Within DFT-r2SCAN, Y2Sc3Rh2 (space group C2/m) is found to have a C44 of 37.7 GPa, a C55 of 26.1 GPa, a C66 of 35.0 GPa, a C15 of 2.4 GPa, a C25 of 2.5 GPa and a C35 of -1.5 GPa.
CoNiPt2 (space group Cmmm) was studied in DFT-r2SCAN, where its shortest Co–Pt distance equals 2.64 Å and its shortest Ni–Pt distance equals 2.64 Å.
BaZnSi (space group P63/mmc) was studied in r2SCAN with spin–orbit coupling (remark: The undoped crystal's own electrons and holes change the coefficient by 10 μV/K or more up to 10²¹ per cm³ at 300 K, up to 10²¹ at 600 K and up to 10²¹ at 900 K, and the second set's often at heavier doping and lower temperature too. Those values, of which some even have their sign reversed, hang on the overlap, and on giving electrons and holes the same relaxation time. r2SCAN can close a real gap. HSE06 gives these bands no gap), where its conductivity-to-relaxation-time ratio (undoped, a direction, 300 K) equals 120 ×10¹⁸ per Ω m s, its conductivity-to-relaxation-time ratio (undoped, a direction, 600 K) equals 120 ×10¹⁸ per Ω m s, its conductivity-to-relaxation-time ratio (undoped, a direction, 900 K) equals 120 ×10¹⁸ per Ω m s, its intrinsic c-axis conductivity per unit relaxation time (σ_c/τ) at room temperature equals 34 ×10¹⁸ per Ω m s, its intrinsic c-axis conductivity per unit relaxation time (σ_c/τ) at T = 600 K equals 34 ×10¹⁸ per Ω m s and its intrinsic c-axis conductivity per unit relaxation time (σ_c/τ) at T = 900 K equals 34 ×10¹⁸ per Ω m s.
Pd2PtP (space group Pnma) was studied in DFT-r2SCAN, where its optical reflectivity R at 450 nm equals 43 %, its optical reflectivity R at 550 nm equals 50 %, its optical reflectivity R at 633 nm equals 57 % and its optical reflectivity R at 650 nm equals 58 %.
Si3GeSn2 (space group I-4m2) was studied in DFT (LDA), where its bulk modulus equals 71 GPa.
LaSc3S6 (space group P21/m) was studied in DFT-HSE06, where its calculated min. direct gap equals 1.45 eV and its calculated band gap with SOC equals 1.44 eV.
Ni10GaB3 (space group Fm-3m) was studied in DFT-r2SCAN, where its 400–700 nm absorption cross section per volume of a sphere in water in the small-particle limit equals 17 μm²/μm³ and its 700–1350 nm absorption cross section per volume of a sphere in water in the small-particle limit equals 4.5 μm²/μm³.
Sr3CaPd8 (space group R3m) was studied in DFT-r2SCAN, where its calculated VBM–CBM gap equals 0.0 eV.
Ti6Mn5Co (space group Immm) was studied in DFT-r2SCAN, where its formation energy equals -0.2 eV per atom.
Within DFT-HSE06, Hf3TiRh4Si4 (space group Pm) is found to have a calculated VBM–CBM gap of 0.0 eV.
Within DFT-r2SCAN, GaAl2P3 (space group Imm2) (uniaxial [100] strain of +2%, laterally clamped) is found to have a total energy per atom referenced to zero strain of 4.193 meV/atom and an applied uniaxial stress (σ > 0 for tension) of 3.300 GPa.
Within DFT-HSE06, AgBi(SO4)2 (space group R-3) is found to have a calculated min. direct gap of 5.59 eV, a calculated band gap with SOC of 4.21 eV and a calculated E_g^dir (with SOC) of 4.42 eV.